Calculated properties

At the MN15 level, KrF3 in P21/c (at 1.5 gigapascals) shows a calculated Eg of 6.61 eV.
At the r2SCAN with spin–orbit coupling level, electron carriers in GaInCu2Te4 in I-42m (remark: The undoped crystal's own electrons and holes change the coefficient by 10 μV/K or more up to 10¹⁸ per cm³ at 300 K, up to 10¹⁹ at 600 K and up to 10¹⁹ at 900 K, and the second set's often at heavier doping and lower temperature too. Those values hang on the gap, and on giving electrons and holes the same relaxation time. r2SCAN usually makes a gap too narrow. HSE06 gives these bands a gap of 0.62 eV) shows a thermopower at 900 K for a doping level of 1e+18 cm⁻³ of -94 μV/K, a thermopower at 900 K for a doping level of 1e+19 cm⁻³ of -133 μV/K and a thermopower at 900 K for a doping level of 1e+20 cm⁻³ of -133 μV/K.
At the r2SCAN level, Sn2In8Zn in C2/m shows a volume of 25.7 A^3/atom.
According to r2SCAN, zircon-type ScAsO4 (remark: without LO-TO splitting) has a highest-frequency Γ mode without LO–TO splitting of 912 cm-1.
According to r2SCAN+rVV10, Cs3RhCl6 in C2/m has a ratio of bulk modulus to shear modulus of 3.56, a vl of 2.77 km s⁻¹, a shear sound velocity of 1.25 km s⁻¹, a mean sound velocity vm of 1.41 km s⁻¹, a TD of 131 K and a minimum lattice thermal conductivity κ_min of 0.29 W/(m K).
According to r2SCAN+rVV10, SnScTe3 in P21/m has a n(Sc 3d) per atom summed over filled states of 1.7, a DOS-weighted average of E − EF over occupied Sc 3d states of -2.00 eV, a n(Sn 5s) per atom summed over filled states of 1.7, a DOS-weighted average of E − EF over occupied Sn 5s states of -6.55 eV, a n(Sn 5p) per atom summed over filled states of 2.1 and a n(Te 5s) per atom summed over filled states of 1.8.
At the r2SCAN+rVV10 level, Ba2P3 in P21/c shows a shear modulus μ of 21.5 GPa, a Young's modulus of 54.6 GPa, a Poisson's ratio of 0.27, a crystal density of 4.34 g/cm3, a bulk modulus B of 38.7 GPa and a universal elastic anisotropy index of 0.26.
At the r2SCAN level, Re2MoTi in Fm-3m shows a crystal density of 14.23 g/cm3, a formation energy ΔEcp relative to the most competing phases of -30 meV per atom, an E_coh per atom of 6.69 eV/atom and an electronic DOS g(EF) of 0.32 per eV per atom.